Calculated properties

r2SCAN+D3(BJ) run on BiSeI in P21/m, +1% biaxial strain in the (100) plane, other dimensions held (remark: doubtful) finished: orientationally averaged effective hole mass (harmonic average) = 2.194 m0
r2SCAN run on B8P5Sb3 in Pm finished: orientationally averaged effective hole mass (harmonic average) = 0.364 m0
r2SCAN+D3(BJ)-ATM run on Hf4ZrSSe9 in P3m1 finished: orientationally averaged effective hole mass (harmonic average) = 0.292 m0
HLE16 run on CsSr2O6I in R3 (remark: doubtful) finished: orientationally averaged effective hole mass (harmonic average) = 7.303 m0
r2SCAN run on K2CdCl4 in C2/m (remark: doubtful) finished: orientationally averaged effective hole mass (harmonic average) = 1.414 m0
PBEsol run on ordered In0.5Ga0.5F3 in R-3 (remark: doubtful) finished: orientationally averaged effective hole mass (harmonic average) = 3.413 m0
SOGGA run on tetragonal LaVO4 in I41/amd (remark: doubtful) finished: orientationally averaged effective hole mass (harmonic average) = 1.463 m0
PBEsol run on PbSb2O6 in P-31m, -4.5% biaxial strain in the (0001) plane finished: orientationally averaged effective hole mass (harmonic average) = 0.601 m0, elastic strain energy = 53.43 meV atom⁻¹, direction-averaged in-plane stress σ_ip (positive for tension) = -13.05 GPa
HSE06 run on Li2MgTiO4 in I-4m2 (remark: doubtful) finished: orientationally averaged effective hole mass (harmonic average) = 1.433 m0
v2-sregTM run on SbAt3 in R-3, freestanding sheet, 2 layers finished: orientationally averaged effective hole mass (harmonic average) = 1.460 m0
MGGAC run on In3GaSe2S2 in R3m finished: orientationally averaged effective hole mass (harmonic average) = 0.438 m0
GAM run on K4InBr5 in I4/m finished: orientationally averaged effective hole mass (harmonic average) = 0.787 m0
r2SCAN+rVV10 run on LaTaO4 in Cmc21, +3% uniaxial strain along [100] (remark: doubtful) finished: orientationally averaged effective hole mass (harmonic average) = 2.559 m0
PBEsol run on MgCd2HgSe4 in P3m1 (remark: doubtful: the gap is so narrow that the bands may be inverted) finished: orientationally averaged effective hole mass (harmonic average) = 0.120 m0
r2SCAN run on RbAuO2 in C2/m finished: orientationally averaged effective hole mass (harmonic average) = 1.522 m0, median optical transition energy = 6.311 eV
LDA run on hawleyite (CdS), +1% uniaxial strain along [110] finished: orientationally averaged effective hole mass (harmonic average) = 0.271 m0, elastic strain energy = 0.381 meV atom⁻¹, uniaxial normal stress (compression negative) = 0.524 GPa [observed: unstrained CdS (P63mc): hole mass 0.8 m_e (300 K)]